{"formula": "amorphous Si37Ti32Nb31 oxide", "xc": "r²SCAN with HSE06's shift", "remark": "a learned potential made the glass", "calculated optical band gap (Tauc) [eV]": 4.292, "index of refraction (n) for 633 nm light": 1.987}
{"formula": "amorphous Ge30Si16Se54", "xc": "r²SCAN with HSE06's shift", "remark": "a learned potential made the glass; this method failed a lab check: Tauc gap, between like materials", "calculated optical band gap (Tauc) [eV]": 1.30}
{"formula": "amorphous Si0.43B0.31Al0.2Y0.06O0.77N0.63", "xc": "r²SCAN with HSE06's shift", "remark": "a learned potential made the glass", "calculated optical band gap (Tauc) [eV]": 5.047, "index of refraction (n) for 633 nm light": 1.769}
{"formula": "amorphous Al74B26 oxide", "xc": "r²SCAN with HSE06's shift", "remark": "a learned potential made the glass", "calculated optical band gap (Tauc) [eV]": 5.997, "index of refraction (n) for 633 nm light": 1.641}
{"formula": "amorphous Hf0.7Sc0.18Al0.12O0.74N0.74", "xc": "r²SCAN with HSE06's shift", "remark": "a learned potential made the glass", "calculated optical band gap (Tauc) [eV]": 3.25, "index of refraction (n) for 633 nm light": 2.431}
{"formula": "amorphous Sb31As19Se50", "xc": "r²SCAN with HSE06's shift", "remark": "a learned potential made the glass; this method failed a lab check: Tauc gap, between like materials", "calculated optical band gap (Tauc) [eV]": 1.108}
{"formula": "amorphous 38.9Y2O3·61.1ZrO2", "xc": "r²SCAN with HSE06's shift", "remark": "a learned potential made the glass", "calculated optical band gap (Tauc) [eV]": 5.227, "index of refraction (n) for 633 nm light": 2.071}
{"formula": "amorphous 65.8HfO2·21.5Ta2O5·12.8Lu2O3", "xc": "r²SCAN with HSE06's shift", "remark": "a learned potential made the glass", "calculated optical band gap (Tauc) [eV]": 4.99, "index of refraction (n) for 633 nm light": 2.067}
{"formula": "amorphous Ge11As11Te16Se62", "xc": "r²SCAN with HSE06's shift", "remark": "a learned potential made the glass; this method failed a lab check: Tauc gap, between like materials", "calculated optical band gap (Tauc) [eV]": 1.364}
{"formula": "amorphous Hf0.7Al0.3O1.084N0.51", "xc": "r²SCAN with HSE06's shift", "remark": "a learned potential made the glass", "calculated optical band gap (Tauc) [eV]": 3.62, "index of refraction (n) for 633 nm light": 2.235}
{"formula": "amorphous Al76Zr24 oxynitride with 40% N", "xc": "r²SCAN with HSE06's shift", "remark": "a learned potential made the glass", "calculated optical band gap (Tauc) [eV]": 4.080, "index of refraction (n) for 633 nm light": 2.045}
{"formula": "amorphous (HfO2)0.947(Al2O3)0.053", "xc": "r²SCAN with HSE06's shift", "remark": "a learned potential made the glass", "calculated optical band gap (Tauc) [eV]": 5.452, "index of refraction (n) for 633 nm light": 2.059}
{"formula": "amorphous Ge43Si20Se37", "xc": "r²SCAN with HSE06's shift", "remark": "a learned potential made the glass; this method failed a lab check: Tauc gap, between like materials", "calculated optical band gap (Tauc) [eV]": 0.899}
{"formula": "amorphous Si0.52Al0.48O1.557N0.135", "xc": "r²SCAN with HSE06's shift", "remark": "a learned potential made the glass", "calculated optical band gap (Tauc) [eV]": 5.934, "index of refraction (n) for 633 nm light": 1.612}
{"formula": "amorphous In5Ge32Sb12Se51", "xc": "r²SCAN with HSE06's shift", "remark": "a learned potential made the glass; this method failed a lab check: Tauc gap, between like materials", "calculated optical band gap (Tauc) [eV]": 0.919}
{"formula": "amorphous Hf52Zr24Ta15Al9 oxide", "xc": "r²SCAN with HSE06's shift", "remark": "a learned potential made the glass", "calculated optical band gap (Tauc) [eV]": 4.975, "index of refraction (n) for 633 nm light": 2.107}
{"formula": "amorphous Hf70Si16Zr8Al6 oxide", "xc": "r²SCAN with HSE06's shift", "remark": "a learned potential made the glass", "calculated optical band gap (Tauc) [eV]": 5.510, "index of refraction (n) for 633 nm light": 1.993}
{"formula": "amorphous Si0.57Sr0.2Ca0.15Al0.08O0.629N0.654", "xc": "r²SCAN with HSE06's shift", "remark": "a learned potential made the glass", "calculated optical band gap (Tauc) [eV]": 4.523, "index of refraction (n) for 633 nm light": 1.840}
{"formula": "amorphous 29.3Y2O3·32.7HfO2·31.3ZrO2·6.8Al2O3", "xc": "r²SCAN with HSE06's shift", "remark": "a learned potential made the glass", "calculated optical band gap (Tauc) [eV]": 5.334, "index of refraction (n) for 633 nm light": 2.038}
{"formula": "amorphous Si0.85B0.15O0.35N1.05", "xc": "r²SCAN with HSE06's shift", "remark": "a learned potential made the glass", "calculated optical band gap (Tauc) [eV]": 4.654, "index of refraction (n) for 633 nm light": 1.911}
{"formula": "amorphous Hf78Nb15Al7 oxide", "xc": "r²SCAN with HSE06's shift", "remark": "a learned potential made the glass", "calculated optical band gap (Tauc) [eV]": 4.379, "index of refraction (n) for 633 nm light": 2.116}
{"formula": "amorphous 62.1SiO2·13.7P2O5·10.6B2O3·13.7ZrO2", "xc": "r²SCAN with HSE06's shift", "remark": "a learned potential made the glass", "calculated optical band gap (Tauc) [eV]": 6.006, "index of refraction (n) for 633 nm light": 1.558}
{"formula": "amorphous (SiO2)0.94(GeO2)0.06", "xc": "r²SCAN with HSE06's shift", "remark": "a learned potential made the glass", "calculated optical band gap (Tauc) [eV]": 7.138, "index of refraction (n) for 633 nm light": 1.458}
{"formula": "amorphous 51.8Ta2O5·23.7Y2O3·12.3HfO2·12.3ZrO2", "xc": "r²SCAN with HSE06's shift", "remark": "a learned potential made the glass", "calculated optical band gap (Tauc) [eV]": 4.735, "index of refraction (n) for 633 nm light": 2.117}
{"formula": "amorphous Al68Y27Sr5 oxide", "xc": "r²SCAN with HSE06's shift", "remark": "a learned potential made the glass", "calculated optical band gap (Tauc) [eV]": 5.751, "index of refraction (n) for 633 nm light": 1.766}
{"formula": "amorphous La66Mg18Hf11Zr5 oxide", "xc": "r²SCAN with HSE06's shift", "remark": "a learned potential made the glass", "calculated optical band gap (Tauc) [eV]": 5.13, "index of refraction (n) for 633 nm light": 2.056}
{"formula": "amorphous (ZrO2)0.942(La2O3)0.058", "xc": "r²SCAN with HSE06's shift", "remark": "a learned potential made the glass", "calculated optical band gap (Tauc) [eV]": 5.170, "index of refraction (n) for 633 nm light": 2.154}
{"formula": "amorphous Ge34Sb30Te36", "xc": "r²SCAN with HSE06's shift", "remark": "a learned potential made the glass; this method failed a lab check: Tauc gap, between like materials", "calculated optical band gap (Tauc) [eV]": 0.242}
{"formula": "amorphous Sb57Te28Se15", "xc": "r²SCAN with HSE06's shift", "remark": "a learned potential made the glass; this method failed a lab check: Tauc gap, between like materials", "calculated optical band gap (Tauc) [eV]": 0.404}
{"formula": "amorphous Si0.86Ca0.08B0.06O1.046N0.563", "xc": "r²SCAN with HSE06's shift", "remark": "a learned potential made the glass", "calculated optical band gap (Tauc) [eV]": 5.271, "index of refraction (n) for 633 nm light": 1.695}
{"formula": "amorphous (ZrO2)0.864(Sc2O3)0.136", "xc": "r²SCAN with HSE06's shift", "remark": "a learned potential made the glass", "calculated optical band gap (Tauc) [eV]": 5.098, "index of refraction (n) for 633 nm light": 2.191}
{"formula": "amorphous (Al2O3)0.6(Y2O3)0.4", "xc": "r²SCAN with HSE06's shift", "remark": "a learned potential made the glass", "calculated optical band gap (Tauc) [eV]": 5.634, "index of refraction (n) for 633 nm light": 1.808}